DFT results

Calculations on Fm-3m Pt(100) on P-43m Cu3TaS4(100) with r²SCAN+rVV10 with HSE06 band edges (remark: this method failed a lab check: a barrier's change between two metals on one substrate) yield an n-type Schottky barrier height of 1.38 eV and a p-type Schottky barrier height of 1.46 eV.

With r²SCAN with hybrid band edges, we obtain for amorphous Al0.7B0.3O1.5 on GaN (remark: a learned potential made the glass; this method failed a lab check: barrier for electrons) a conduction band offset (CBO, the insulator minus the semiconductor) of 3.351 eV.

Calculations on the Zr2Si/Si(111) interface, with H segregation with r²SCAN with HSE06 band edges (remark: this method failed its lab check) yield an n-type Schottky barrier height of 0.42 eV and a p-type Schottky barrier height of 0.70 eV.

Calculations on the I4/mmm Pa(101)/Fm-3m CrN(100) interface with r²SCAN+rVV10 with HSE06 band edges (remark: this method failed a lab check: a barrier's change between two metals on one substrate) yield an n-type Schottky barrier height of 0.401 eV and a p-type Schottky barrier height of 1.22 eV.

With r²SCAN+rVV10 with HSE06 band edges, we obtain for the I4/mmm Y2BiO2(001)/Fm-3m NaCl(100) interface (remark: this method failed a lab check: a barrier's change between two metals on one substrate) an n-type Schottky barrier height of 0.687 eV and a p-type Schottky barrier height of 6.00 eV.

Calculations on the C2/m TaSb2(20-1)/P63/mmc BN(0001) interface with r²SCAN+rVV10 with HSE06 band edges (remark: this method failed a lab check: a barrier's change between two metals on one substrate) yield an n-type Schottky barrier height of 3.54 eV and a p-type Schottky barrier height of 1.98 eV.

Calculations on the interface between Ir(111) and CaWO4(112) with r²SCAN+rVV10 with HSE06 band edges yield an n-type Schottky barrier height of 1.99 eV.

Calculations on W on BAs(001) with r²SCAN with HSE06 band edges (remark: this method failed a lab check: a barrier's change between two contacts on one III–V crystal; this method failed a lab check: a barrier's change between two nitrides or other such compounds on Si or Ge) yield an n-type Schottky barrier height of 1.24 eV and a p-type Schottky barrier height of 0.52 eV.